crystal & space group & method & result \\
\hline
Pd6ZrSc & P4/mmm & r2SCAN & ⟨ε_2^inter⟩ (800–2500 nm) 5.1 \\
Pt5AgP & P4/mmm & Meep, on r2SCAN & wire grid polarizer contrast ratio at 248 nm 23.6 dB; wire-grid transmission for the passed polarisation at 248 nm 44 % \\